Calculated properties

- PdAu6Sn (Amm2): r2SCAN meta-GGA absorption of a small sphere in water (400 to 700 nm) 21 μm²/μm³, absorption of a small sphere in water (700 to 1350 nm) 3.5 μm²/μm³
- Y3Pt9GaB2 (P-3m1): r2SCAN meta-GGA absorption of a small sphere in water (400 to 700 nm) 15 μm²/μm³, absorption of a small sphere in water (700 to 1350 nm) 3.7 μm²/μm³
- SrZn2Ga6 (P4/mmm): r2SCAN meta-GGA absorption of a small sphere in water (400 to 700 nm) 6.3 μm²/μm³, absorption of a small sphere in water (700 to 1350 nm) 1.8 μm²/μm³
- Pd9AuTe2 (P4/mmm): r2SCAN meta-GGA absorption of a small sphere in water (400 to 700 nm) 15 μm²/μm³, absorption of a small sphere in water (700 to 1350 nm) 3.3 μm²/μm³
- CaGaAl (P-6m2): r2SCAN meta-GGA absorption of a small sphere in water (400 to 700 nm) 24 μm²/μm³, absorption of a small sphere in water (700 to 1350 nm) 3.7 μm²/μm³
- Sc4RhAg3 (P4/mmm): r2SCAN meta-GGA absorption of a small sphere in water (400 to 700 nm) 26 μm²/μm³, absorption of a small sphere in water (700 to 1350 nm) 9.9 μm²/μm³
- La4SiTeS2 (P2/m): r2SCAN+rVV10 absorption of a small sphere in water (400 to 700 nm) 18 μm²/μm³, absorption of a small sphere in water (700 to 1350 nm) 15 μm²/μm³
- Ag5Bi (Cmmm): r2SCAN meta-GGA absorption of a small sphere in water (400 to 700 nm) 19 μm²/μm³, absorption of a small sphere in water (700 to 1350 nm) 3.5 μm²/μm³
- bct Sn (I4/mmm): r2SCAN meta-GGA absorption of a small sphere in water (400 to 700 nm) 4.7 μm²/μm³, absorption of a small sphere in water (700 to 1350 nm) 1.2 μm²/μm³
- ScZn3 (Pnma): r2SCAN meta-GGA absorption of a small sphere in water (400 to 700 nm) 17 μm²/μm³, absorption of a small sphere in water (700 to 1350 nm) 4.7 μm²/μm³
- Ba2SrCaAu (P4/mmm): r2SCAN meta-GGA absorption of a small sphere in water (400 to 700 nm) 59 μm²/μm³, absorption of a small sphere in water (700 to 1350 nm) 7.1 μm²/μm³
- YMg3Ir (P21/m): r2SCAN meta-GGA absorption of a small sphere in water (400 to 700 nm) 21 μm²/μm³, absorption of a small sphere in water (700 to 1350 nm) 4.6 μm²/μm³
- ScGe3 (Cmcm): r2SCAN meta-GGA absorption of a small sphere in water (400 to 700 nm) 12 μm²/μm³, absorption of a small sphere in water (700 to 1350 nm) 3.1 μm²/μm³
- ScTa2Ru3 (P4/mmm): r2SCAN meta-GGA absorption of a small sphere in water (400 to 700 nm) 8.6 μm²/μm³, absorption of a small sphere in water (700 to 1350 nm) 4.9 μm²/μm³
- YCoRuSi2 (I-4m2): r2SCAN meta-GGA absorption of a small sphere in water (400 to 700 nm) 18 μm²/μm³, absorption of a small sphere in water (700 to 1350 nm) 6.9 μm²/μm³
- SrPd4Bi (F-43m): r2SCAN meta-GGA absorption of a small sphere in water (400 to 700 nm) 19 μm²/μm³, absorption of a small sphere in water (700 to 1350 nm) 5.6 μm²/μm³